DFT-r2SCAN predicts that W3Ti (Immm) has a density ρ of 15.71 g/cm³, a decomposition energy ΔE_d (compound minus competing phases) of 23 meV atom⁻¹, a cohesion energy of 7.20 eV per atom and a density of states at the Fermi level of 0.74 per eV per atom.

DFT-r2SCAN gives Ti3MnTe6 (R-3) an abs(m_spin) on Mn (SOC) of 4.25 μB, an abs(m_spin) on Ti (SOC) of 0.54 μB and a total spin moment M_spin with spin–orbit coupling (SOC) of 2.86 μB per formula unit.

MACE-MPA-0+D3(BJ) (machine-learned potential) predicts that Hg3GeO4 (P1) has a formation energy of -0.89 eV per atom.

r2SCAN+rVV10 gives Tl4Ce3InSe8 (R-3m) a mean Tl Bader volume of 31.4 Å³, a mean Ce Bader volume of 21.2 Å³, a mean In Bader volume of 18.5 Å³ and a mean Se Bader volume of 34.0 Å³.

r2SCAN+U and HSE06 predicts that NiVF6 (P-1) has a band center of the strongest IR absorption of 572 1/cm, an integrated molar absorption coefficient of the strongest IR band of 999 km/mol, a total integrated IR intensity of 3529 km/mol and a maximum polar-mode LO frequency ω_LO of 738 1/cm.

DFT-r2SCAN predicts that a neutral O vacancy in LuBiO4 (C2/c) (site 8f at 0.18 0.28 0.67, O-rich) has a defect formation energy (no ionic relaxation) of 2.49 eV and a change in net magnetisation of 0.0 μB.

DFT-PBEsol predicts that Cd5FeY (P4/mmm) (remark: not the ground state) has a longitudinal sound velocity v_l (polycrystalline) of 3.692 km s⁻¹, an isotropic aggregate V_S of 1.927 km s⁻¹ and an elastic Debye temperature θ_D of 231.1 K.

DFT-r2SCAN predicts that amorphous Al53Si29B18 oxide (remark: a learned potential made the glass) has a low-frequency dielectric constant of 5.991.

DFT-PBEsol gives the neutral point defect V_Sb in Sc4SbTe3 (Cmmm) (relative to the pure elements, supercell of 32 atoms) an E_form of 2.84 eV.

DFT (LDA) predicts that YMg5 (P4/mmm) has a density of states within about 0.2 eV of the Fermi energy of 0.625 states/eV per atom.

PET-OMat-S+D3(BJ) (machine-learned potential) predicts that the point defect In_Ga (site 3 of 4) in Ga8PAs7 (P2) (1 of 16 replaced) has a substitutional energy of 0.38 eV.

DFT-r2SCAN predicts that V3FeO8 (Cm) has an average spin moment m_s per Fe site including the moments it induces of 4.61 μB.